At the r²SCAN+rVV10 level, RbBiSiS4 [#14] shows a magnetic moment of 0.00 μB per formula unit.

At the DFT (PBE) level, β-ZrSi [Cmcm] shows a magnetic moment of 0.00 μB/formula unit.